Simulation summary

According to r²SCAN, the 193Ir Mössbauer spectrum of Ba5IrAg (C2/c) has an Ir isomer shift relative to Ir metal of 3.29 mm/s.

According to r²SCAN, recoil-free γ-ray resonance absorption by iridium-193 in Co2 Ir1 Ni2 (C2/m, monoclinic) has an Ir isomer shift relative to Ir metal of 0.85 mm/s.

At the r²SCAN level, recoil-free γ-ray resonance absorption by iridium-193 in Ir1 K3 O6 Pb1 (R-3c, rhombohedral) shows an Ir isomer shift relative to Ir metal of 0.62 mm/s.

At the r²SCAN level, recoil-free γ-ray resonance absorption by iridium-193 in Ir1 Mg1 Tb4 (F-43m, cubic) shows an Ir isomer shift relative to Ir metal of 2.76 mm/s.

According to r²SCAN, the 193Ir Mössbauer spectrum of Mo2Ni5Ir2 (P-1) has an Ir isomer shift relative to Ir metal of 1.20 mm/s.

At the r²SCAN level, recoil-free γ-ray resonance absorption by iridium-193 in Au1 C1 Ca2 Ir1 (P4/mmm, tetragonal) shows an Ir isomer shift relative to Ir metal of 1.78 mm/s.

At the r²SCAN level, the 193Ir Mössbauer spectrum of Zr5Ir2Bi2 (Cmce) shows an Ir isomer shift relative to Ir metal of 2.33 mm/s.

At the r²SCAN level, the 193Ir Mössbauer spectrum of CaIrIn4 (Cmcm) shows an Ir isomer shift relative to Ir metal of -0.04 mm/s.

At the r²SCAN level, recoil-free γ-ray resonance absorption by iridium-193 in Fe2 Ir1 (C2/m, monoclinic) shows an Ir isomer shift relative to Ir metal of 0.54 mm/s.

At the r²SCAN level, recoil-free γ-ray resonance absorption by iridium-193 in Cu1 Ir2 Mg5 (Pbam, orthorhombic) shows an Ir isomer shift relative to Ir metal of 0.26 mm/s.

According to r²SCAN, the 193Ir Mössbauer spectrum of La2MgIr2 (P4/mbm) has an Ir isomer shift relative to Ir metal of 2.55 mm/s.

At the r²SCAN level, recoil-free γ-ray resonance absorption by iridium-193 in Al4 Ir1 Sr1 (Pmma, orthorhombic) shows an Ir isomer shift relative to Ir metal of 0.80 mm/s.

According to r²SCAN, recoil-free γ-ray resonance absorption by iridium-193 in Ir2 Si3 Zr3 (Cmcm, orthorhombic) has an Ir isomer shift relative to Ir metal of 0.23 mm/s.

According to r²SCAN, the 193Ir Mössbauer spectrum of Hf5Mn4Ir (P4/mmm) has an Ir isomer shift relative to Ir metal of 1.18 mm/s.

At the r²SCAN level, recoil-free γ-ray resonance absorption by iridium-193 in Ir1 Mg1 Pt2 (Cmmm, orthorhombic) shows an Ir isomer shift relative to Ir metal of -0.36 mm/s.

At the r²SCAN level, recoil-free γ-ray resonance absorption by iridium-193 in Ga1 Ir2 Sr2 Zn1 (Ibam, orthorhombic) shows an Ir isomer shift relative to Ir metal of 1.21 mm/s.

According to r²SCAN, recoil-free γ-ray resonance absorption by iridium-193 in Cu1 Ir2 Ti3 (Cmmm, orthorhombic) has an Ir isomer shift relative to Ir metal of 1.66 mm/s.

According to r²SCAN, the 193Ir Mössbauer spectrum of IrPt2 (I4/mmm) has an Ir isomer shift relative to Ir metal of -0.51 mm/s.

At the r²SCAN level, recoil-free γ-ray resonance absorption by iridium-193 in Au1 Ge2 Ir1 La1 (P4/nmm, tetragonal) shows an Ir isomer shift relative to Ir metal of 0.50 mm/s.

According to r²SCAN, recoil-free γ-ray resonance absorption by iridium-193 in Cr2 Ir1 Mn1 O8 (Cmmm, orthorhombic) has an Ir isomer shift relative to Ir metal of -0.29 mm/s.

At the r²SCAN level, recoil-free γ-ray resonance absorption by iridium-193 in Al4 Ir1 Pd2 Sr1 (R-3m, rhombohedral) shows an Ir isomer shift relative to Ir metal of 0.17 mm/s.

At the r²SCAN level, the 193Ir Mössbauer spectrum of NbCo2Ir (Cmcm) shows an Ir isomer shift relative to Ir metal of 1.47 mm/s.

At the r²SCAN level, recoil-free γ-ray resonance absorption by iridium-193 in Ga4 Ir1 Ni1 Sr2 (Amm2, orthorhombic) shows an Ir isomer shift relative to Ir metal of 0.67 mm/s.

At the r²SCAN level, recoil-free γ-ray resonance absorption by iridium-193 in Hf1 Ir1 Ru1 Ti1 (F-43m, cubic) shows an Ir isomer shift relative to Ir metal of 1.45 mm/s and an Ir Mössbauer ΔE_Q of 0.00 mm/s.